Computed values

formula; space group; method; harmonic lattice entropy at 298 K from PBEsol phonons [J/(mol K)]; minimum phonon wavenumber over wave vectors that double the unit cell (DFT-PBEsol, negative when imaginary) [cm^-1]; highest zone-centre vibrational frequency in PBEsol neglecting LO–TO splitting [cm^-1]; ⟨ω_ph⟩ from PBEsol [cm^-1]; PBEsol zero-point energy [meV/atom]; edge ratio ν_high/ν_low of the lowest-frequency vibrational band gap calculated with PBEsol (1 if no gap opens)
Cs2AgLuCl6; Fm-3m; PBEsol, harmonic; 481; 27; 297; 106; 19.8; 1.14
BaGa₂Po₄; I422; PBEsol, harmonic; 359.1; 22; 196; 89; 16.6; 1.41
NaCl-type SnAs; -; PBEsol, harmonic; 84.6; 43; 97; 111; 20.6; 1
EuTaN2; R-3m; PBEsol, harmonic; 93.6; 73; 558; 306; 56.9; 2.04
Li₃UO₄; I4/mmm; PBEsol, harmonic; 168.0; 66; 598; 312; 58.0; 1